Simulation summary

## hexagonal NaBeSb (P63/mmc), temperature: 300, grain: 50
r²SCAN results
highest principal lattice thermal conductivity (LTC) at 300 K from an r2SCAN phonon BTE calculation: 9.39 W/(m·K)
worst-direction phonon thermal conductivity k_ph at 300 K (Boltzmann transport, r2SCAN): 1.42 W/(m·K)
κ_ph anisotropy ratio (max/min, 300 K, r2SCAN-BTE): 6.64
r2SCAN-BTE orientationally averaged lattice thermal conductivity at 300 K in the isotopically pure limit: 6.79 W/(m·K)
mean relative spectral width of the phonon modes at 300 K from Boltzmann transport theory at the r²SCAN level: 2.2 %
off-diagonal fraction κ_OD/κ_L at 300 K (BTE, r2SCAN): 1 %